Computed values

We ran r²SCAN+U on NiGe(BO3)2 in No. 148 and found that its mean Bader charge (Ni) is 1.42 e, its mean Bader charge (Ge) is 2.61 e, its mean Bader charge (B) is 2.43 e and its mean Bader charge (O) is -1.48 e. We ran r²SCAN+rVV10 on C18H8N2 in P21/c and found that its mean Bader charge (C) is 0.10 e and its mean Bader charge (N) is -1.28 e.